First-principles data

Q: What does r2SCAN give for NaBa2VO5 [I4cm]?
A: The total spin moment is 0.00 μB per formula unit.

Task: estimate the r2SCAN result for TiCrO3F2 [Cmcm] (remark: another spin order may be lower).
Answer: magnetic moment 2.00 μB/formula unit

Q: What does HSE06 give for CuGaGe2Te6 [C222]?
A: The total spin moment is 0.00 μB per formula unit.

Q: What does r2SCAN give for Tc7Ni [P-3m1]?
A: The net moment is 0.00 μB/formula unit.